Simulation summary

Task: estimate the r2SCAN meta-GGA result for tetragonal Ca2Cu3AuGe4 [P-4m2].
Answer: Ca-3d N(E_F) per eV per Ca atom 0.26, Cu-3d N(E_F) per eV per Cu atom 0.13, Au-5d N(E_F) per eV per Au atom 0.16, Ge-4s N(E_F) per eV per Ge atom 0.058 and Ge-4p N(E_F) per eV per Ge atom 0.46

Task: estimate the r2SCAN meta-GGA result for cubic NpSi3 [Pm-3m].
Answer: Np-6d N(E_F) per eV per Np atom 0.14, Np-5f N(E_F) per eV per Np atom 1.39 and Si-3p N(E_F) per eV per Si atom 0.10

Task: estimate the r2SCAN meta-GGA result for Ca2Rh3Au [R-3m].
Answer: Ca-3d N(E_F) per eV per Ca atom 0.099, Rh-4d N(E_F) per eV per Rh atom 0.95 and Au-5d N(E_F) per eV per Au atom 0.14

Task: estimate the r2SCAN meta-GGA result for hexagonal Ba2Mg6Au3 [P-62m].
Answer: Ba-5d N(E_F) per eV per Ba atom 0.99 and Au-5d N(E_F) per eV per Au atom 0.042

Task: estimate the r2SCAN meta-GGA result for tetragonal La2Ni3ZnSi4 [P-4m2].
Answer: La-5d N(E_F) per eV per La atom 0.51, La-4f N(E_F) per eV per La atom 0.076, Ni-3d N(E_F) per eV per Ni atom 0.39, Zn-3d N(E_F) per eV per Zn atom 0.015 and Si-3p N(E_F) per eV per Si atom 0.28

Task: estimate the r2SCAN meta-GGA result for tetragonal TiCu2Zn [P4/mmm].
Answer: Ti-3d N(E_F) per eV per Ti atom 1.19, Cu-3d N(E_F) per eV per Cu atom 0.12 and Zn-3d N(E_F) per eV per Zn atom 0.009

Q: What does r2SCAN meta-GGA give for orthorhombic CaAuGaAl [Amm2]?
A: The Ca-3d N(E_F) per eV per Ca atom is 0.29, the Au-5d N(E_F) per eV per Au atom is 0.052, the Ga-4s N(E_F) per eV per Ga atom is 0.028, the Ga-4p N(E_F) per eV per Ga atom is 0.28 and the Al-3p N(E_F) per eV per Al atom is 0.26.

Task: estimate the r2SCAN meta-GGA result for monoclinic Ba3MgIn3 [C2/m].
Answer: Ba-5d N(E_F) per eV per Ba atom 0.85, In-5s N(E_F) per eV per In atom 0.029 and In-5p N(E_F) per eV per In atom 1.16

Q: What does r2SCAN meta-GGA give for rhombohedral Zr3TiNb3N8 [R-3m]?
A: The Zr-4d N(E_F) per eV per Zr atom is 0.41, the Ti-3d N(E_F) per eV per Ti atom is 1.15, the Nb-4d N(E_F) per eV per Nb atom is 0.87 and the N-2p N(E_F) per eV per N atom is 0.13.

Q: What does r2SCAN meta-GGA give for rhombohedral Zr2Zn16Ga [R3m]?
A: The Zr-4d N(E_F) per eV per Zr atom is 0.98, the Zn-3d N(E_F) per eV per Zn atom is 0.006, the Ga-4s N(E_F) per eV per Ga atom is 0.035 and the Ga-4p N(E_F) per eV per Ga atom is 0.16.

Q: What does r2SCAN meta-GGA give for ScZr2Cu2 [P4/mbm]?
A: The Sc-3d N(E_F) per eV per Sc atom is 1.05, the Zr-4d N(E_F) per eV per Zr atom is 1.48 and the Cu-3d N(E_F) per eV per Cu atom is 0.19.

Task: estimate the r2SCAN meta-GGA result for Ti3Rh4Sn [Pmma].
Answer: Ti-3d N(E_F) per eV per Ti atom 1.00, Rh-4d N(E_F) per eV per Rh atom 0.40, Sn-5s N(E_F) per eV per Sn atom 0.008 and Sn-5p N(E_F) per eV per Sn atom 0.19